First-principles data

Within r²SCAN, Al₄NPAs₂ (space group R3m) is found to have a unit-cell volume (hexagonal axes) of 453.7 Å³ and a number of formula units Z of 3.